Compound & Symmetry & Theory & La-5d N(E$_{F}$) per eV per La atom & La-4f N(E$_{F}$) per eV per La atom & Pt-5d N(E$_{F}$) per eV per Pt atom & Bi-6s N(E$_{F}$) per eV per Bi atom & Bi-6p N(E$_{F}$) per eV per Bi atom \\
\hline
La5Pt2Bi & I4/mcm & r²SCAN & 0.95 & 0.11 & 0.14 & 0.030 & 0.20 \\